First-principles data

Within MS2, zinc-blende GaAs (space group F-43m) ((001)-plane biaxial strain: -3%) is found to have a strain energy per atom of 14.75 meV/atom and a mean biaxial stress (tension positive) of -4.118 GPa.
InAlPAs (space group P3m1) (-0.75% biaxial strain in the (0001) plane) was studied in PET-MAD-S 1.6+D3(BJ) (machine-learned potential), where its strain energy per atom equals 1.308 meV/atom and its mean biaxial stress (tension positive) equals -1.181 GPa.
CaF2-type Ga2Pt ((110)-plane biaxial strain: -1%) was studied in PBE (remark: doubtful), where its strain energy per atom equals 1.237 meV/atom.
1T-HfS2 ((0001)-plane biaxial strain: -0.5%) was studied in PBE+D3(BJ), where its strain energy per atom equals 0.653 meV/atom and its mean biaxial stress (tension positive) equals -0.875 GPa.
Within PET-MAD-S 1.6 (machine-learned potential), cuprite-type Ag2O (uniaxial [110] strain of -0.75%) is found to have a strain energy per atom of -0.008 meV/atom and a uniaxial normal stress (compression negative) of 0.034 GPa.
Within PBE, CsCl-type RuSi (+1.5% strain along the [110] axis, no transverse cell relaxation) is found to have a strain energy per atom of 3.116 meV/atom and a uniaxial normal stress (compression negative) of 5.289 GPa.
Within PET-MAD-S 1.6 (machine-learned potential), MgO (space group R-3m) ((0001)-plane biaxial strain: +1.5%) is found to have a strain energy per atom of 5.239 meV/atom and a mean biaxial stress (tension positive) of 5.788 GPa.
Within LDA, Al2PSb (space group P-4m2) (uniaxial [110] strain of +1.2%) is found to have a strain energy per atom of 0.796 meV/atom and a uniaxial normal stress (compression negative) of 0.902 GPa.
Within PET-OMat-S (machine-learned potential), In3GaAl2N6 (space group P3m1) (-2.4% biaxial strain in the (11-20) plane) is found to have a strain energy per atom of 14.09 meV/atom and a mean biaxial stress (tension positive) of -6.931 GPa.
Within PET-MAD-S 1.6 (machine-learned potential), Ge2SiC (space group P-4m2) (uniaxial [001] strain of -3%) is found to have a strain energy per atom of 7.119 meV/atom and a uniaxial normal stress (compression negative) of -4.495 GPa.
Within PET-OMat-S (machine-learned potential), rock-salt CaTe (space group Fm-3m) (+2% biaxial strain in the (001) plane) is found to have a strain energy per atom of 6.911 meV/atom and a mean biaxial stress (tension positive) of 1.587 GPa.
B2NAs (space group P-4m2) ((100)-plane biaxial strain: +1%) was studied in PBE+D3(BJ), where its strain energy per atom equals 2.861 meV/atom and its mean biaxial stress (tension positive) equals 5.017 GPa.